First-principles data

According to r²SCAN+rVV10, tin sesquisulfide (001) [Pnma] with an indium monotelluride (111) [Fm-3m] overlayer (remark: this method failed a lab check: work of separation) has an ideal work of separation of 0.35 J m-2.
At the r²SCAN+rVV10 level, the cobalt(0001)/4H-structured silicon carbide (11−20) interface (remark: this method failed its lab check) shows an ideal work of separation of 3.39 J m-2, an effective work of adhesion min(W_sep, 2γ_metal) of 3.39 J m-2 and a Young contact angle θY of 71 °. When Co on SiC is measured, the work of adhesion is 1.696 J/m² (ceramic, 1803 K, liquid metal, hot-pressed SiC).
At the r²SCAN+rVV10 level, barium titanate (110) [P4mm] with a BaCu2Se2(100) [Pnma] overlayer shows an ideal work of separation of 1.48 J m-2, a minimum distance across the interface d_min of 2.53 angstrom and an interface dipole Δ of 0.334 eV.
According to r²SCAN+rVV10, iridium oxide (110) [P42/mnm] with a rhodium silicide (110) [P213] overlayer, lattice match 2 has an ideal work of separation of 2.65 J m-2, a minimum distance across the interface d_min of 1.68 angstrom and a CPD of -0.957 eV.
At the r²SCAN+rVV10 level, BaMg2Bi2(0001) [P-3m1] with a platinum diselenide (0001) [P-3m1] overlayer (remark: this method failed a lab check: work of separation) shows an ideal work of separation of 0.50 J m-2.
At the r²SCAN+rVV10 level, calcium sulfide (100) [Fm-3m] with a VRh3(100) [Pm-3m] overlayer (remark: this method failed a lab check: work of separation) shows an ideal work of separation of 1.44 J m-2.
According to r²SCAN+rVV10, Sr3Ti2O7(001) [I4/mmm] with a gallium selenide (0001) [P-6m2] overlayer has an ideal work of separation of 0.32 J m-2, a minimum distance across the interface d_min of 3.20 angstrom and an interface dipole Δ of 0.38 eV.
According to r²SCAN+rVV10, boron suboxide (10-11) [R-3m] with a zirconium diboride (10-11) [P6/mmm] overlayer (remark: this method failed a lab check: work of separation) has an ideal work of separation of 3.40 J m-2.
According to r²SCAN+rVV10, the titanium nitride (001)/molybdenum mononitride (0001) interface has an ideal work of separation of 2.41 J m-2, an effective work of adhesion min(W_sep, 2γ_metal) of 2.41 J m-2, a Young contact angle θY of 69.3 ° and an interfacial distance of 1.90 angstrom.
According to r²SCAN+rVV10, platinum diphosphide (110) [Pa-3] with a hafnium nitride (100) [Fm-3m] overlayer (remark: this method failed a lab check: work of separation) has an ideal work of separation of 2.35 J m-2.
According to r²SCAN+rVV10, Mg2PN3(100) [Cmc21] with a xenon(110) [Fm-3m] overlayer has an ideal work of separation of 0.161 J m-2, a minimum distance across the interface d_min of 3.24 angstrom and an interface dipole Δ of -0.355 eV.
According to r²SCAN+rVV10, Al(111) on C-ended Ti3AlC(001) (antiperovskite structure) (remark: this method failed its lab check) has an ideal work of separation of 2.83 J m-2, an effective work of adhesion min(W_sep, 2γ_metal) of 2.06 J m-2 and a Young contact angle θY of 0 °.